Calculated properties

PSBr₃ (space group Pnma, orthorhombic) | r2SCAN+D4 | conventional cell volume: 675.2 Å³ | number of formula units Z: 4